Computed values

Crystal & Space group & Case & Functional & Remark & RPBE Ead(CO) [eV] \\
\hline
Ru₆Ta₆AsTe₂₃ & Cm & (100) surface, slab: large & RPBE & - & -0.01 \\
Bi4As3Se & Pm & (100) surface & RPBE & relaxed again to a volume 9% larger than its try's & -0.01 \\